crystal; symmetry; system; theory; remark; result
SrAg₂; Imma, orthorhombic; -; r²SCAN; -; D(EF) 0.35 per eV per atom
V₂FeRh₃; Cmmm, orthorhombic; -; r²SCAN; -; cell volume per atom 13.3 Å^3/atom
Cu₂In; Cmcm, orthorhombic; -; GGA-PBEsol; without LO-TO splitting; highest Γ-point phonon frequency 221 cm⁻¹
tetragonal BaTiO₃(110) covered by cubic CdS(110), fit 2; -; -; r2SCAN+rVV10; -; "work per unit area to separate the interface into two free surfaces 1.14 J/m²; shortest interatomic distance across the interface 2.46 Å; interface dipole Δ 1.03 eV"
LiBiTi₂O₆; P4mm, tetragonal; -; r²SCAN; doubtful; conduction-band effective mass 1.09 m₀
Ca₃LaFe₄C₄; I4mm, tetragonal; -0.5% isotropic strain within the (100) plane; GGA-PBEsol; -; min. optical phonon freq. at Γ (imag. as negative) 92.37 cm⁻¹
rock-salt PbTe; Fm3̄m, cubic; Pbᵢ defect; r2SCAN+rVV10 with HSE06 band edges; -; "number of unpaired electrons in the +2 charge state 0.00; number of unpaired electrons in the +1 charge state 1; number of unpaired electrons in the 0 charge state 0.00"
Li5BrI4; I4/mmm; -; PBEsol+D3(BJ); doubtful; conduction-band effective mass 0.63 m₀
Ni₃ZnSi₅; C2/c, monoclinic; -; r²SCAN; -; "optical dielectric constant (real part, 633 nm) 4.7; Im(ε) at 633 nm 8.0"
Y₂MoCoSi₂C; Cm, monoclinic; -; r²SCAN; -; "elastic tensor component C44 100 GPa; elastic tensor component C55 67.1 GPa; elastic tensor component C66 68.9 GPa; elastic tensor component C15 14.6 GPa; elastic tensor component C25 1.5 GPa; elastic tensor component C35 -18.1 GPa"
Fr2FeS2; Ibam; -; r2SCAN+rVV10; -; "EFG Vzz (Fr) -12.5 ×10²¹ V/m²; quadrupole asymmetry parameter for francium 0.41; EFG Vzz (Fe) -1.59 ×10²¹ V/m²; quadrupole asymmetry parameter for iron 0.03; EFG Vzz (S) -2.18 ×10²¹ V/m²; quadrupole asymmetry parameter for sulfur 0.60"
BaLiP; P6₃/mmc, hexagonal; -; r²SCAN; -; computed Eg^dir 1.389 eV